Calculated properties

Q: What does VASP (PBEsol with hybrid band edges) give for GaAs–InAs mixed crystal with 50% InAs and Be impurities at a density of 10^20.7 cm⁻³ (growth conditions: 875 °C, anion share 1)?
A: The log₁₀(p/cm⁻³) is 20.11, the log10 of the solubility limit in cm⁻³ is 19.55 and the chemical potential excess over saturation is 0.391 eV.

Task: estimate the DFT code (r²SCAN) result for arsenic-doped ZnTe containing 1 mol% CdTe, with a dopant concentration of 10^17.5 cm⁻³, after growth in 10^0 bar of hydrogen at 950 °C and anion share 0.5.
Answer: log₁₀(p/cm⁻³) 18.45, base-10 logarithm of the compensating charge per cubic centimeter 12.02 and chemical potential excess over saturation -1.04 eV